* Y2BrCl2 in C2/m: r2SCAN+rVV10 conventional cell volume (Z = 4) 531.4 Å³
* Ag2GeSSe2 in Cmc21: PBEsol conventional cell volume (Z = 4) 567.7 Å³